1. SnSrNb2O6 [#123]: MACE-MPA-0 (machine-learned potential) volume of the conventional unit cell (10 atoms) 137.0 Å³
2. HfAuAl [F-43m]: DFT (r2SCAN) volume of the conventional unit cell 242.8 Å³, number of atoms in the cell 12, volume per atom 20.23 Å³
3. Ge3N4 (germanium nitride) [#159]: SevenNet-0 (machine-learned potential) volume of the conventional unit cell 357.3 Å³, number of atoms in the cell 28
4. ScInGaAlN4 [#6]: DFT (PBEsol) volume of the conventional unit cell 102.7 Å³, number of formula units Z 1
5. YCoGa5 [#123]: r²SCAN+rVV10 volume of the conventional unit cell 117.1 Å³, number of atoms in the cell 7
6. Mn2Co4PbSb [#123]: SevenNet-0 (machine-learned potential) volume of the conventional unit cell 110.5 Å³, number of atoms in the cell 8
7. TbCdSn2 [#123]: DFT (r2SCAN) volume of the conventional unit cell (Z = 1) 98.88 Å³
8. HAsO3 (metaarsenic acid) [#15]: rev-vdW-DF2 volume of the conventional unit cell (40 atoms) 388.8 Å³